Al<sub>3</sub>Cu<sub>3</sub>NbMo in P4mm by BEEF-vdW -> near-Fermi-level density of states (DOS, window half-width ≈ 0.2 eV) 0.690 states/eV per atom
cubic GeTe(100)/bixbyite Dy<sub>2</sub>O<sub>3</sub>(110) heterojunction by r2SCAN+rVV10 with HSE06 band edges (remark: 4f levels left out) -> valence band offset of the film with respect to the substrate 3.56 eV, conduction band offset of the film with respect to the substrate -1.65 eV
WCr<sub>2</sub>CuO<sub>8</sub> in Cmmm by r2SCAN+U -> magnitude of m<sub>s</sub>(Cu) with SOC 0.90 Bohr magnetons, magnitude of m<sub>s</sub>(Cr) with SOC 2.00 Bohr magnetons, total spin moment (SOC included) 3.00 μB per formula unit
CuLiCO<sub>3</sub> in P2<sub>1</sub>/c, Cu<sub>i</sub> by r2SCAN with HSE06 band edges (remark: further charges may be stable) -> zero-phonon line energy E<sub>ZPL</sub> for capture of an electron by the defect with charge 0 2.14 eV, relaxation energy for electron capture in charge state 0 0.71 eV, mean energy of the phonons coupled to electron capture by a center of charge 0 80 meV, classical NMP barrier (e⁻ capture, initial charge state 0) 0.71 eV, luminescence peak if a centre of charge 0 captures an electron radiatively 1.43 eV, PL band width W(300 K) for electron capture by the 0 state 0.59 eV